| Compound | Symmetry | Method | Result |
|---|---|---|---|
| skutterudite rhodium triphosphide | - | DFT (r2SCAN) | closest P–P contact distance 2.24 angstrom; minimum rhodium–phosphorus bond distance d_min 2.35 angstrom |
| Sn2SiSe4 | Cm | hybrid DFT (HSE06) | calculated energy band gap 0.80 eV |